First-principles data

La₁₂Fe₆In (Im3̄) | r²SCAN | occupation n_5s per In atom: 1.2 | In 5s-band center vs. EF (occupied states): -5.30 eV | occupation n_5p per In atom: 2.3 | In 5p-band center vs. EF (occupied states): -1.18 eV
CaMnIrSi₂ (I4̄m2) | r²SCAN | shear modulus of elasticity: 81.2 GPa | Young's modulus (Y): 200 GPa | ν: 0.23 | mass density: 6.90 g/cm3 | bulk modulus under hydrostatic loading: 124 GPa | universal anisotropy index A^U: 0.07